Task: estimate the r²SCAN result for tetragonal Y<sub>2</sub>NiPtC (P4/mmm).
Answer: ΔH<sub>f</sub> -0.74 eV atom⁻¹

Q: What does r²SCAN give for SrNi2C2 (P4/mbm)?
A: The ΔH<sub>f</sub> is 0.04 eV atom⁻¹.